Simulation summary

| Crystal | Space group | Case | Theory | Result |
|---|---|---|---|---|
| YThPd6 | P4/mmm, No. 123 | - | r2SCAN | ⟨q_Bader⟩(Y) 1.74 e; ⟨q_Bader⟩(Th) 1.79 e; ⟨q_Bader⟩(Pd) -0.59 e |
| Ca3In2Br8 | C2/m, No. 12 | - | r2SCAN+rVV10 | electron effective mass at 30° from c* 0.54 m₀; electron effective mass along the b axis 0.65 m₀; me* (9° from [10−1]) 1.4 m₀ |
| CuAgCoBr4 | I-4, No. 82 | +1.5% uniaxial strain along [110] | r2SCAN | volume per atom 27.9 Å³ per atom |
| PrY3S6 | P21/m | at 600 K | r2SCAN | median MFP of heat-carrying phonons 16 nm; median heat-carrier speed 2.6 km s⁻¹; κ-weighted median phonon relaxation time 6.3 ps |
| C6H6CuN5 | Pmmn, No. 59 | n-type conduction | r2SCAN with spin–orbit coupling | Seebeck coefficient α for a doping density of 1e+18/cm³ at 600 K -740 μV K⁻¹; Seebeck coefficient α for a doping density of 1e+19/cm³ at 600 K -542 μV K⁻¹; Seebeck coefficient α for a doping density of 1e+20/cm³ at 600 K -344 μV K⁻¹; Seebeck coefficient α for a doping density of 1e+21/cm³ at 600 K -157 μV K⁻¹ |
| SrBi2O4 | R-3m, No. 166 | holes | HSE06 with spin–orbit coupling | maximum power factor divided by relaxation time at room temperature 12 ×10¹⁰ W/(m K² s); maximum power factor divided by relaxation time at 600 K 29 ×10¹⁰ W/(m K² s); maximum power factor divided by relaxation time at 900 K 45 ×10¹⁰ W/(m K² s) |
| TiPdPtCu | F-43m, No. 216 | - | r2SCAN | optical dielectric constant (real part, 633 nm) 4.2; imaginary part of the relative permittivity at 633 nm 22 |
| Li6AlTa24Se49 | Cm, No. 8 | - | r2SCAN+rVV10 | exfoliation energy per unit area 6.8 meV/Å² |
| V2FeNi9 | Immm, No. 71 | - | MACE-MPA-0 (machine-learned potential) | volume per atom 11.3 Å³ per atom |
| Ba2Ca | R-3m, No. 166 | - | r2SCAN | compression modulus 10 GPa |
| Sn2TeSe6 | C2/m, No. 12 | - | LDA | calculated minimum direct band gap 0.859 eV |
| dimolybdenum carbide (Mo2C) | R-3m, No. 166 | - | r2SCAN | Mo 4d PDOS per atom integrated over occupied states 5.1; molybdenum 4d band centre (filled states only, Fermi level at zero) -3.13 eV; C 2p PDOS per atom integrated over occupied states 3.1; carbon 2p band centre (filled states only, Fermi level at zero) -5.43 eV |